Simulation summary

We ran PBE+D3(BJ) on MgSnO2 in Imma and found that its cell volume is 262.4 Å³, its number of formula units Z is 4 and its volume per atom is 16.40 Å³.

When bismuth zinc oxyborate (Bi2ZnB2O7) in Pba2, orthorhombic is calculated with r²SCAN, the cell volume is 584.6 Å³ and the number of formula units Z is 4.

When Mo3CrN4 in P-6m2, hexagonal is calculated with SevenNet-l3i5 (machine-learned potential), the cell volume (Z = 1) is 78.71 Å³ and the volume per atom is 9.839 Å³.

We ran GGA-PBE on Sc4YN5 in R-3m, rhombohedral and found that its cell volume (hexagonal axes) is 364.7 Å³, its number of atoms in the cell is 30 and its volume per atom is 12.16 Å³.

When HgZnS2 in R3m, rhombohedral is calculated with r²SCAN, the cell volume (hexagonal axes) is 271.8 Å³, the number of formula units Z is 3 and the volume per atom is 22.65 Å³.

We ran PBE+D3(BJ) on MoReSn2S8 in P3m1 and found that its cell volume (Z = 1) is 235.0 Å³ and its volume per atom is 19.58 Å³.

We ran rVV10 on InB5N5Sb in P3m1, trigonal and found that its cell volume is 113.1 Å³ and its number of atoms in the cell is 12.

We ran r²SCAN+rVV10 on trigonal Se in P3121 and found that its cell volume (3 atoms) is 80.97 Å³ and its volume per atom is 26.99 Å³.

We ran r²SCAN+U on AcFe3(BO3)4 in R32 and found that its cell volume (hexagonal axes, Z = 3) is 631.8 Å³.

When MgCd2MnTe4 in I-42m is calculated with r²SCAN+rVV10, the cell volume is 534.6 Å³ and the number of atoms in the cell is 16.

When CsRbK2Pt2Te4 in C2 is calculated with HSE, the cell volume is 707.1 Å³ and the number of formula units Z is 2.

When Fe2Co5Ni2Si in P4/mmm, tetragonal is calculated with GGA-PBEsol, the cell volume (10 atoms) is 105.2 Å³ and the volume per atom is 10.52 Å³.